{"formula": "epsilon-Lu₂S₃", "xc": "MACE-MPA-0 (machine-learned potential)", "volume of the conventional unit cell (hexagonal axes) [Å³]": 711.0, "number of formula units Z": 6}
{"formula": "Ta4NbMo", "sg": "Amm2", "xc": "PBEsol", "conventional cell volume [Å³]": 206.1, "number of atoms in the cell": 12, "volume per atom [Å³]": 17.18}
{"formula": "4Hb-TaSe₂", "sg": "#194", "xc": "r²SCAN+rVV10", "conventional cell volume (Z = 4) [Å³]": 264.5}
{"formula": "ZrSe₂", "sg": "#60", "xc": "PBEsol", "cell volume (36 atoms) [Å³]": 890.8}
{"formula": "C15 HfMo₂", "xc": "PBE", "unit-cell volume (24 atoms) [Å³]": 434.0}
{"formula": "Hg₂ZnTe₂Se", "sg": "#44", "xc": "r2SCAN", "unit cell volume [Å³]": 369.8, "number of atoms in the cell": 12}
{"formula": "TiWVC", "sg": "#186", "xc": "PBEsol", "cell volume V [Å³]": 102.6, "number of atoms in the cell": 8, "volume per atom [Å³]": 12.82}
{"formula": "Ti₂Mo₂N₃", "sg": "#139", "xc": "PET-OMat-S (machine-learned potential)", "conventional cell volume [Å³]": 150.4, "number of atoms in the cell": 14}
{"formula": "CaPbHgO₂Cl₂", "sg": "#8", "xc": "PBEsol", "unit cell volume (Z = 2) [Å³]": 284.7}
{"formula": "Ti₆CO₂", "sg": "#162", "xc": "r2SCAN", "unit-cell volume [Å³]": 111.3, "number of atoms in the cell": 9}
{"formula": "Na₃WO₃F₃", "sg": "#146", "xc": "PBEsol", "volume of the conventional unit cell (hexagonal axes) [Å³]": 403.4, "number of formula units Z": 3}
{"formula": "Sc5Bi3O4S8", "sg": "Imm2", "xc": "rev-vdW-DF2", "conventional cell volume (Z = 2) [Å³]": 759.3}
{"formula": "Ca2BiTaO6", "sg": "Amm2", "xc": "PBEsol", "cell volume (Z = 2) [Å³]": 419.9}
{"formula": "ZrTiTa12", "sg": "R-3", "xc": "PET-OMAD-S (machine-learned potential)", "cell volume (hexagonal axes) [Å³]": 747.4, "number of atoms in the cell": 42}
{"formula": "LiAlW₂O₈", "sg": "#164", "xc": "AM05", "unit cell volume (Z = 1) [Å³]": 157.6, "volume per atom [Å³]": 13.13}
{"formula": "KCu3Au2", "sg": "P6/mmm", "xc": "r2SCAN", "cell volume [Å³]": 107.9, "number of atoms in the cell": 6}
{"formula": "BaAuZn₂Si", "sg": "#107", "xc": "WC", "conventional cell volume [Å³]": 208.0, "number of atoms in the cell": 10, "volume per atom [Å³]": 20.80}
{"formula": "Tl2AgAlF6", "sg": "Fm-3m", "xc": "HSE06", "cell volume (Z = 4) [Å³]": 635.6, "volume per atom [Å³]": 15.89}
{"formula": "CaRu2P2", "sg": "I4/mmm", "xc": "PET-OMat-S (machine-learned potential)", "unit-cell volume (10 atoms) [Å³]": 163.3}
{"formula": "B₄P₃Bi", "sg": "#38", "xc": "PBEsol", "conventional cell volume (16 atoms) [Å³]": 215.6}
{"formula": "AgCuSb", "sg": "F-43m", "xc": "r2SCAN", "unit cell volume [Å³]": 245.2, "number of atoms in the cell": 12, "volume per atom [Å³]": 20.44}
{"formula": "Au₄Ag", "sg": "#166", "xc": "EAM (force field)", "unit cell volume (hexagonal axes, Z = 3) [Å³]": 253.7, "volume per atom [Å³]": 16.91}
{"formula": "Hf3SnS8", "sg": "P-3m1", "xc": "rVV10", "unit cell volume [Å³]": 277.0, "number of atoms in the cell": 12}
{"formula": "AlGa₃P₂AsSb", "sg": "#25", "xc": "HISS", "volume of the unit cell [Å³]": 180.5, "number of formula units Z": 1}
{"formula": "Ta₅Pd₂", "sg": "#139", "xc": "HISS", "volume of the conventional unit cell (Z = 2) [Å³]": 238.6}
{"formula": "Pb₃ZnS₂Se₂", "sg": "#160", "xc": "HSE06", "unit cell volume (hexagonal axes) [Å³]": 625.8, "number of formula units Z": 3}
{"formula": "AgPa₃N₄S₂", "sg": "#160", "xc": "r2SCAN", "unit cell volume (hexagonal axes, 30 atoms) [Å³]": 514.8, "volume per atom [Å³]": 17.16}
{"formula": "Zr3Ru12AlC4", "sg": "Cmmm", "xc": "r2SCAN", "cell volume V [Å³]": 1065, "number of atoms in the cell": 80, "volume per atom [Å³]": 13.31}
{"formula": "WNb₂Al", "sg": "#123", "xc": "MS0", "unit-cell volume [Å³]": 66.77, "number of atoms in the cell": 4}
{"formula": "Fr₂BePo₂", "sg": "#72", "xc": "r²SCAN+rVV10", "cell volume [Å³]": 870.8, "number of formula units Z": 4}
{"formula": "Nb₃Mo₃SnGe", "sg": "#146", "xc": "PBEsol", "cell volume (hexagonal axes, Z = 3) [Å³]": 393.1}
{"formula": "RaCd₂As₂", "sg": "#164", "xc": "HISS", "unit cell volume (5 atoms) [Å³]": 142.6}